DFT results

Within r²SCAN+rVV10, LiBa2Ag3S4 (No. 115) is found to have a crystal density of 5.58 g cm⁻³ and an E_coh of 4.04 eV per atom.

BaHg2 (No. 191) was studied in r²SCAN, where its crystal density equals 9.25 g cm⁻³, its E_hull (compound itself excluded from the hull) equals -59 meV atom⁻¹, its E_coh equals 1.57 eV per atom and its density of states at the Fermi energy equals 0.85 per eV per atom.